DFT results

According to r²SCAN, Al2C2NTi5 (R-3m, rhombohedral) has a modulus of rigidity (G) of 132 GPa, an E of 313 GPa, a Poisson's ratio σ of 0.19, a density ρ of 4.28 g/cm3, a bulk modulus −V(∂P/∂V) of 166 GPa and a universal anisotropy factor AU of 0.03.
At the r²SCAN level, HfN2Zr2 (C2/m, monoclinic) shows a modulus of rigidity (G) of 99 GPa and an E of 256 GPa.